DFT results

| formula | symmetry | theory | result |
|---|---|---|---|
| tetragonal La$_{2}$PdAu$_{3}$Al$_{4}$ | No. 115 | r²SCAN | electrons per atom (filled shells, La 5d) 2.2; band centre from the Fermi level (filled shells, La 5d) -2.32 eV; electrons per atom (filled shells, La 4f) 0.1; band centre from the Fermi level (filled shells, La 4f) -1.96 eV; electrons per atom (filled shells, Pd 4d) 9.3; band centre from the Fermi level (filled shells, Pd 4d) -3.37 eV |
| trigonal Bi$_{3}$Te$_{2}$Se | No. 164 | r2SCAN+rVV10 | bulk modulus 33 GPa |